Computed values

When O5 Pd1 Se2 (C2/c, monoclinic) is calculated with G₀W₀@r2SCAN, the calculated minimum direct gap minus fundamental gap from G0W0, excluding exciton binding is 0.00 eV. When B1 K1 O8 P2 Pb1 (Cc, monoclinic) is calculated with G₀W₀@r2SCAN, the calculated minimum direct gap minus fundamental gap from G0W0, excluding exciton binding is 0.07 eV.